Computed values

Compound; Symmetry; Method; Remark; Result
Ga₂InNSb₂; Imm2, No. 44; mBEEF; -; "unit cell volume 281.7 Å³; number of atoms in the cell 12"
ZrSnMoO₆; Cm, No. 8; PBEsol; -; "unit cell volume 201.9 Å³; number of atoms in the cell 18"
NbCuAu₃As₃; C2/m, No. 12; r2SCAN+rVV10; -; cell volume V (160 atoms) 2754 Å³
CS2; P42/mnm; PET-MAD-S 1.6+D3(BJ) (machine-learned potential); doubtful: it relaxed to a cell whose proportions differ from the given one's by over 8%; unit cell volume (6 atoms) 159.5 Å³
TeO₃ (tellurium trioxide); R3̄c, No. 167; r²SCAN; -; "unit cell volume (hexagonal axes) 276.9 Å³; number of atoms in the cell 24"
CsHoZnTe3; Cmcm; B3LYP; -; "volume of the unit cell (24 atoms) 945.6 Å³; volume per atom 39.40 Å³"
Nb2V4InSn; P4/mmm; PBEsol; -; "unit-cell volume (Z = 1) 127.9 Å³; volume per atom 15.99 Å³"
Sr₂Ag₂BiP; P3m1, No. 156; r2SCAN+rVV10; -; "unit cell volume 158.2 Å³; number of formula units Z 1"